First-principles data

Task: estimate the r2SCAN+rVV10 result for P3̄m1 zirconium ditelluride (0001)/Pnma palladium monogermanide (111).
Answer: work of separation (WoS) 0.878 J/m2, shortest film–substrate distance 2.63 Å and junction contact potential 0.455 eV

Task: estimate the DFT (r2SCAN) result for H₈Si₉C₄O₁₅F₆ (space group P1, no. 1).
Answer: E_form -2.26 eV per atom

Q: What does SevenNet-l3i5 (machine-learned potential) give for Ni5Cu7 (space group Cmmm)?
A: The softest optical mode frequency at q = 0 (negative if unstable) is 77.20 1/cm.

Q: What does DFT (r2SCAN) give for Si₂BAs (space group I4̄2d, no. 122) (at 600 K)?
A: The cutoff frequency for 50% of the phonon heat transport in 100 nm grains is 124 1/cm and the cutoff frequency for 90% of the phonon heat transport in 100 nm grains is 257 1/cm.

Q: What does r2SCAN+rVV10 give for PdHfSe2 (space group P21/c)?
A: The distance to the convex hull is 170 meV per atom, the energy of cohesion is 5.15 eV per atom, the calculated density is 7.93 g/cm^3 and the formation energy per atom including spin-orbit coupling is -1.014 eV per atom.

Task: estimate the r2SCAN + SOC result for holes in Sr-åkermanite (Sr2MgSi2O7) (space group P-421m).
Answer: 600 K Seebeck coefficient when doped to 1e+18 carriers per cubic centimeter 820 μV/K, 600 K Seebeck coefficient when doped to 1e+19 carriers per cubic centimeter 621 μV/K, 600 K Seebeck coefficient when doped to 1e+20 carriers per cubic centimeter 423 μV/K and 600 K Seebeck coefficient when doped to 1e+21 carriers per cubic centimeter 225 μV/K

Task: estimate the HSE06 + SOC result for the interface of zinc oxide with MgZnO (Mg content 25%), pseudomorphic on Cd₀.₀₆₂₅Zn₀.₉₃₇₅O(0001) (remark: this method failed a lab check: barrier for holes).
Answer: hole barrier from ZnO into Mg₀.₂₅Zn₀.₇₅O 0.226 eV

Q: What does r2SCAN+rVV10 give for C₈H₁₀CdCl₂N₄ (space group Pc, no. 7)?
A: The number of electrons in occupied 4d states per Cd atom is 10, the band center ε_4d − E_VBM of occupied Cd states is -6.88 eV, the number of electrons in occupied 2p states per C atom is 2.8, the band center ε_2p − E_VBM of occupied C states is -5.12 eV, the number of electrons in occupied 2p states per N atom is 3.3 and the band center ε_2p − E_VBM of occupied N states is -4.85 eV.

Task: estimate the DFT (r2SCAN) result for V₃W₄Mo₄ (space group C2/m, no. 12).
Answer: free-carrier plasma frequency 6.08 eV, v_F,rms 7.00 ×10⁵ m/s, ρλ 9.92 ×10⁻¹⁶ Ω m², plasma frequency along the direction where it is lowest 5.64 eV, maximum Drude plasma frequency 6.86 eV and resistivity–mean free path product along the best axis 7.98 ×10⁻¹⁶ Ω m²

Task: estimate the DFT (r2SCAN) result for Ca₃IrAg (space group Fmmm, no. 69).
Answer: spectral reflectance R(λ) at 450 nm 46 %, spectral reflectance R(λ) at 550 nm 52 %, spectral reflectance R(λ) at 633 nm 56 % and spectral reflectance R(λ) at 650 nm 57 %

Task: estimate the hybrid DFT (HSE06) result for the Mg₅PdCu₄(110) surface (space group P4/mmm, no. 123) (6.6 Å film).
Answer: work function Φ 3.95 eV

Task: estimate the r2SCAN+rVV10 result for La8GeTe4S3 (space group R-3m).
Answer: E_form -2.00 eV per atom